crystal; space group; case; method; remark; result
Ga4In2PSb5; P3m1; +2.4% biaxial strain in the (11-20) plane, other dimensions held; r2SCAN; without LO-TO splitting; highest zone-center phonon frequency 324 cm-1
C7H11N3O4; P2_1; -; r2SCAN+rVV10; -; "energy above hull 355 meV/atom; cohesive energy 4.47 eV/atom; density 1.49 g/cm³"
TaCr; Pm-3m; -; LDA; -; "density of states within about 0.2 eV of the Fermi level 0.870 states/eV per atom; mean Fermi velocity 5.393 10⁵ m/s; shear modulus (Hill average) 74.18 GPa; Young's modulus (Hill average) 202.6 GPa; elastic constant C11 419.2 GPa; elastic constant C12 166.2 GPa"
Ga9Co2La; P6/mmm; -; r2SCAN; -; "states at the Fermi level per eV per atom of its element (La 5d) 0.68; states at the Fermi level per eV per atom of its element (La 4f) 0.13; states at the Fermi level per eV per atom of its element (Co 3d) 0.57; states at the Fermi level per eV per atom of its element (Ga 4s) 0.062; states at the Fermi level per eV per atom of its element (Ga 4p) 0.091"